compound; space group; system; theory; remark; result
orthorhombic Sc2P; Pnma, #62; -; DFT (r2SCAN); -; volumetric mass density 3.59 g/cc
monoclinic Ca3C3S; Cm, #8; -; DFT (r2SCAN); -; theoretical band gap Eg 1.12 eV
hexagonal Sc4InSnN2; P-6m2, #187; -; DFT (r2SCAN); -; "hyperbolic spectral bandwidth Δ(ħω) 0.00 eV; average interband dielectric loss factor ε″ over the 800–2500 nm band 28"
rhombohedral Ca2Hf7O16; R-3, #148; p-type transport; HSE06 + spin-orbit coupling; -; "Seebeck coefficient α for a doping density of 1e+18/cm³ at 600 K 730 uV/K; Seebeck coefficient α for a doping density of 1e+19/cm³ at 600 K 532 uV/K; Seebeck coefficient α for a doping density of 1e+20/cm³ at 600 K 334 uV/K; Seebeck coefficient α for a doping density of 1e+21/cm³ at 600 K 139 uV/K"
rhombohedral Mg2Pb2SnS5; R3m, #160; at 1 GPa; DFT (r2SCAN); -; volume change -1.470 %
Na2MnI6; Fm-3m; -; MS1; -; maximum local spin moment 3.318 μ_B
monoclinic PtNb2S4Se2; C2/m, #12; -; PBEsol+DMFT; -; "largest local d moment surviving at long times in the paramagnet 0.056 μ_B; largest instantaneous d-shell magnetic moment 1.656 μ_B; quasiparticle mass enhancement factor m*/mb 1.043"
L12 Pt3Sn(1 1 1); -; 6.9 Å film; DFT (PBEsol); -; electronic density of states near the Fermi level (within about 0.2 eV) 0.889 states/eV per atom
Sr2MgGa3Sn4; P-4m2; -; DFT (r2SCAN); -; average interband dielectric loss factor ε″ over the 800–2500 nm band 20
monoclinic GaAl2P3; Cc, #9; -; DFT (r2SCAN); -; "maximum e33 over all directions 0.05 C m⁻²; maximum longitudinal piezoelectric strain coefficient 0.4 pC/N; largest shear piezoelectric modulus d 0.6 pC/N; abs(dh) 0.0 pC/N; longitudinal piezoelectric g constant maximised over direction 4.0 mV m/N; maximum piezoelectric coupling k² for the thickness mode 0.0 %"
orthorhombic Ba2Mg3Zn6; Cmmm, #65; -; DFT (r2SCAN); -; resistivity–mean free path product along the worst axis 24.6 ×10⁻¹⁶ Ω m²
LaRh2AsP; I4mm; -; hybrid DFT (HSE06); doubtful: it includes the strain energy of another functional's geometry; formation enthalpy -1.20 eV per atom
trigonal SrScPt2Zn2; P-3m1, #164; -; DFT (r2SCAN); -; "G 22.0 GPa; Young modulus 60.5 GPa; transverse contraction ratio 0.37; volumetric mass density 8.81 g/cc; K 74.4 GPa; universal anisotropy index A^U 0.73"
monoclinic Rb3BP2; C2/c, #15; -; r2SCAN+rVV10; -; "P rms displacement from equilibrium along a, ⟨u_a²⟩^(1/2), at 298 K 0.144 Å; rms displacement of P along the b axis at 298 K 0.174 Å; square root of the c-axis mean-square displacement (MSD) of P at 298 K 0.141 Å"
cubic ordered Mg0.5Zn0.5Y2O4; F-43m, #216; -; optPBE-vdW; -; formation enthalpy -3.25 eV per atom
Al0.625Ga0.375As/AlAs0.25P0.75 on GaAs(001); -; -; HSE06 + spin-orbit coupling; -; "conduction-band offset (AlAs0.25P0.75 minus Al0.625Ga0.375As) -0.549 eV; valence-band offset (Al0.625Ga0.375As minus AlAs0.25P0.75) 0.465 eV; theoretical Eg(Al0.625Ga0.375As) 1.955 eV; theoretical Eg(AlAs0.25P0.75) 1.870 eV"